Simulation summary

r²SCAN+U run on Zn₂NiO₄ [Imma] finished: formation energy per atom = -1.27 eV/atom